SrRuO₄F in #12; r²SCAN; unit-cell volume (Z = 4) 485.0 Å³